According to HISS, a film with its surfaces parallel to the (100) planes of CuAsSe2 (thickness t ≈ 8 Å (ordered-cell indices), Bi substitution at the outermost As sites) has a conduction band minimum below the vacuum level of 3.93 eV.
According to r2SCAN meta-GGA, a (110)-oriented InZn2CuSe4 surface (space group I-42m) (terminated by CuInSe2 over Se, from the bulk band edges) has a conduction band minimum below the vacuum level of 4.48 eV.
At the r2SCAN meta-GGA level, a 2D sheet of SnAt2 (space group P63mc) (2 layers thick) shows a conduction band minimum below the vacuum level of 3.80 eV.
At the HSE06 hybrid DFT level, the (101) surface of InAlN2 (space group I-42d) (ending in half a plane of N over In, from the bulk band edges) shows a conduction band minimum below the vacuum level of 2.60 eV.
According to HSE06 hybrid DFT, a (100)-oriented t-ZrO2 surface (terminated by ZrO2 over ZrO2, from the bulk band edges) has a conduction band minimum below the vacuum level of 0.93 eV. In experiments on ZrO2 (phase not stated), the surface electron affinity is 2.5 eV.
At the r2SCAN meta-GGA level, a (010)-oriented AgAsS surface (space group Pnma) (terminated by AgAsS over AgAsS, from the bulk band edges) shows a conduction band minimum below the vacuum level of 4.90 eV.
According to HSE06 hybrid DFT, a (10-10)-oriented HfBiSbO6 surface (space group P-31c) (terminated by Sb (out of HfSb) over half a layer of O, half a layer of O, Hf (out of HfSb) and Bi2O4, from the bulk band edges) has a conduction band minimum below the vacuum level of 2.83 eV.
At the r2SCAN+rVV10 level, a (10-14)-oriented NdNaSe2 surface (space group R-3m) (terminated by NdNaSe2 over NdNaSe2, from the bulk band edges) (remark: 4f levels left out) shows a conduction band minimum below the vacuum level of 3.18 eV.